DFT results

Cs5CdNi4F15 (P63/mmc) by r2SCAN+U => mean electron effective mass 20.00 electron masses
CdPb2SnS4 (C2/m) by DFT (r2SCAN) => mean electron effective mass 0.27 electron masses